crystal	symmetry	functional	result
delafossite ScCuO2	#166	HSE	unit cell volume (hexagonal axes, 12 atoms) 153.4 Å³; volume per atom 12.78 Å³
TlCuSe2	I-42d	GGA-PBEsol	volume of the unit cell 401.8 Å³; number of formula units Z 4; volume per atom 25.11 Å³
tetragonal Y3Ir2Au	#123	MACE-MPA-0 (machine-learned potential)	unit-cell volume (6 atoms) 128.5 Å³
orthorhombic Mo3Ge2Si4	#21	HSE	cell volume V (Z = 2) 247.0 Å³; volume per atom 13.72 Å³
FeSi-type CoGe	-	DFT-LDA	conventional cell volume 93.85 Å³; number of formula units Z 4
SbPTeSe2	Cm	rVV10	unit-cell volume 566.4 Å³; number of atoms in the cell 20
rhombohedral BaLa2Ru	#166	r²SCAN	unit cell volume (hexagonal axes, 12 atoms) 477.8 Å³
tetragonal Mn3Co	#123	MEAM (force field)	volume of the conventional unit cell 47.58 Å³; number of atoms in the cell 4; volume per atom 11.89 Å³
cubic GaNbO4	#216	HSE	unit-cell volume (24 atoms) 595.0 Å³
tetragonal Ti2TaCo	#123	MACE-MPA-0 (machine-learned potential)	cell volume V 61.37 Å³; number of formula units Z 1; volume per atom 15.34 Å³
SnGeSe2	Pmc21	rev-vdW-DF2	cell volume 203.0 Å³; number of atoms in the cell 8
orthorhombic Ga3AlAs2Sb2	#25	optPBE-vdW	volume of the unit cell 217.3 Å³; number of formula units Z 1
cubic TiNbRu2	#225	MACE-MPA-0 (machine-learned potential)	unit cell volume 244.4 Å³; number of atoms in the cell 16; volume per atom 15.28 Å³
Nb3Bi	Pm-3n	GGA-PBEsol	unit cell volume (8 atoms) 149.7 Å³
tetragonal K2NaNbO4	#82	GGA-PBEsol	cell volume V (16 atoms) 303.3 Å³
trigonal RbKCu2Se2	#164	PET-OMat-S+D3(BJ) (machine-learned potential)	volume of the conventional unit cell 145.3 Å³; number of formula units Z 1; volume per atom 24.22 Å³